First-principles data

Co2Si in Fm-3m / r2SCAN meta-GGA / density 6.77 g/cm³ / energy above competing phases 296 meV/atom / cohesive energy 4.71 eV/atom / states at Fermi level 0.98 per eV per atom [experimental value: Co2Si (Pnma): density = 7.28 g/cm³ (273 K)]
SrHI in P4/nmm / r2SCAN+rVV10 / rms displacement at 298 K (Sr, c) 0.154 Å / rms displacement at 298 K (Sr, perpendicular to c) 0.100 Å / rms displacement at 298 K (H, c) 0.180 Å / rms displacement at 298 K (H, perpendicular to c) 0.162 Å / rms displacement at 298 K (I, c) 0.143 Å / rms displacement at 298 K (I, perpendicular to c) 0.117 Å
MoN(11-20)/Ti(0001) / r2SCAN+rVV10 / work of separation 5.57 J/m² / shortest distance across 2.11 Å / contact potential -0.606 eV
PdGa3Sn in P21/m / r2SCAN meta-GGA / interband ε2 (3 eV) 13 / interband ε2 (5 eV) 5.2
tetragonal MnFeAs in P4/nmm / r2SCAN meta-GGA / unscreened plasma energy of free electrons 2.56 eV / least unscreened plasma energy over polarisations 1.59 eV / lowest plasmon 18.26 eV / sunlight absorbed by an opaque piece 48 % / daylight through a 10 nm film 24 % / width of hyperbolic range 0.00 eV
AgZn3F8 in Cm / r2SCAN meta-GGA (remark: has imaginary modes) / most imaginary phonon frequency -32 cm-1 / highest phonon frequency 552 cm-1 / highest longitudinal phonon frequency at gamma 542 cm-1
SrCaIr4Ge4 in Cmmm, biaxially strained by +1.5% in the (001) plane / PET-OMat-S (machine-learned potential) (remark: without LO-TO splitting) / highest zone-center phonon frequency 243 cm⁻¹
La2RuAgZn in P2_1/m / r2SCAN meta-GGA / elastic constant (C46) -1.7 GPa
Pd2B(110)/Bi3Se4(0001) / r2SCAN+rVV10 / work of separation 1.17 J/m² / shortest distance across 2.56 Å / contact potential -0.249 eV
Sc5O7(31-1) slab in C2/m / r2SCAN meta-GGA / work function 1.4 eV
Fe2GaO2(BO3) in Pbam / r2SCAN+U / electrons per atom (filled shells, Fe 3d) 6.2 / band centre from the valence band top (filled shells, Fe 3d) -3.76 eV / electrons per atom (filled shells, Ga 4s) 0.5 / band centre from the valence band top (filled shells, Ga 4s) -8.02 eV / electrons per atom (filled shells, Ga 4p) 0.8 / band centre from the valence band top (filled shells, Ga 4p) -6.20 eV
Mg13Mn in C2/m / r2SCAN meta-GGA / bulk modulus 40 GPa